Calculated properties

r2SCAN gives BeCd2MgSe4 (Pm, no. 6) (fixed MgCd2BeS4 cell) a lowest optical phonon at the zone centre (negative if imaginary) of -25.63 cm⁻¹, a mean electronic relative permittivity of 5.703 and a long-wavelength refractive index (mean over directions) of 2.388. r2SCAN predicts that Cu4NbMg (F-43m, no. 216) has a lowest optical phonon at the zone centre (negative if imaginary) of 98.31 cm⁻¹. BEEF-vdW gives SbNO (Cc, no. 9) (biaxially strained by -0.5% in the (001) plane) a lowest optical phonon at the zone centre (negative if imaginary) of 127.8 cm⁻¹. PET-OMat-S (machine-learned potential) predicts that Al3InBAs5 (R3m, no. 160) has a lowest optical phonon at the zone centre (negative if imaginary) of 37.06 cm⁻¹.